DFT results

Cd3Zn5S8 (P3m1)
functional: GGA-PBE
cell volume (16 atoms): 353.4 Å³

ordered Ta₀.₅Nb₀.₅Ir₂Al₃ (I4/mmm)
functional: optPBE-vdW
unit-cell volume (24 atoms): 356.6 Å³
volume per atom: 14.86 Å³

inverse spinel magnesium gallate (Imma)
functional: r²SCAN+U
unit cell volume: 282.5 Å³
number of formula units Z: 4
volume per atom: 10.09 Å³

ZnGa5O8 (F-43m)
functional: r²SCAN
unit cell volume: 593.6 Å³
number of formula units Z: 4

ordered Ga₀.₆₂₅Al₀.₃₇₅Sb₀.₅As₀.₅ (Amm2)
functional: GGA-PBEsol
unit cell volume (32 atoms): 821.3 Å³

LiNO3 (R32)
functional: GGA-PBEsol
cell volume V (hexagonal axes, 15 atoms): 150.8 Å³

AgGeBSe4 (Pc)
functional: r²SCAN+rVV10
volume of the unit cell (14 atoms): 315.3 Å³
volume per atom: 22.52 Å³

Nb₂MnVPt₄ (Cmmm)
functional: GGA-PBEsol
unit-cell volume: 236.4 Å³
number of atoms in the cell: 16
volume per atom: 14.77 Å³